## monoclinic F11NaZnZr2 in C2/m
r2SCAN meta-GGA results
remark: has imaginary modes; without LO-TO splitting
highest zone-center phonon frequency: 631 cm⁻¹

## trigonal Al4NP2Sb in P3m1
PET-OMat-S (machine-learned potential) results
remark: without LO-TO splitting
highest zone-center phonon frequency: 684 cm⁻¹

## orthorhombic CaO4Ra3 in Cmmm
r2SCAN meta-GGA results
remark: without LO-TO splitting
highest zone-center phonon frequency: 427 cm⁻¹

## InAl2P3 in Imm2
r2SCANh results
remark: without LO-TO splitting
highest zone-center phonon frequency: 447 cm⁻¹